Computed values

Compound & Symmetry & System & Method & Lowest static phonon frequency in the supercell at 300 K (SCPH, machine-learned potential) [cm-1] & Lowest cell-doubling ω$_{static}$ (SCPH, 300 K, MLIP) [cm-1] & Lowest static optical phonon frequency at Γ, if that mode is polar (SCPH, ML potential, 300 K) [cm-1] & SCPH anharmonicity parameter σ at T = 300 K with quantum nuclear motion, using a machine-learning interatomic potential & Vibrational free energy at 300 K from SCPH with a machine-learned potential [meV per atom] & Lowest temperature of dynamical stability from SCPH with an MLIP [K] \\
\hline
Sn$_4$BiPTe$_4$ & C2/m & temperature: 300 & PET-OMat, anharmonic (SCPH), on a structure that the potential relaxed and DFT didn't & 23 & 24 & 32 & 0.36 & -77.8 & 0.0 \\